Computed values

formula & space group & theory & remark & net magnetic moment [μB per atom] \\
\hline
MnNb2O6 & Pbcn & r2SCAN+rVV10 & in its own antiferromagnetic order & 0.00 \\
intermetallic TiCoPtZn & I$\bar{4}$m2 & PBEsol & - & 0.00 \\
yttrium scandium oxide (YSc$_{3}$O$_{6}$) & Ia$\bar{3}$ & PBE0 & - & 0.00 \\
potassium lithium neptunium oxide (K$_{4}$LiNp$_{3}$O$_{12}$) & I4/mmm & r2SCAN+U & - & 0.00 \\